DFT results

r2SCAN+rVV10 with HSE06 band edges gives a N_Se center in Ba2 S1 Se1 in R-3m a ZPL energy for hole capture by the -1 charge state of 1.81 eV, a Franck–Condon shift for hole capture at charge -1 of 0.65 eV, an avg. phonon energy (h⁺ capture at q = -1) of 16 meV, a S (Huang–Rhys, lower bound) for h⁺ capture at q = -1 of 41.0, a classical barrier ΔE_b for non-radiative hole capture in the -1 charge state of 0.51 eV and an E_em (radiative h⁺ capture, initial charge -1) of 1.16 eV.